r2SCAN gives Cu2HgGeTe2Se2 (C2) a 4ph scattering rate Γ_4ph normalised by the total rate for heat-carrying modes at 300 K (BTE with r2SCAN force constants) of 20.1 % and a mean free path above which phonons carry half of the heat at 300 K (Boltzmann transport, r²SCAN) of 75.3 nm. r2SCAN gives Cs2TlCuVTe4 (P212121) (temperature: 300) a 4ph scattering rate Γ_4ph normalised by the total rate for heat-carrying modes at 300 K (BTE with r2SCAN force constants) of 11.3 % and a mean free path above which phonons carry half of the heat at 300 K (Boltzmann transport, r²SCAN) of 15.3 nm.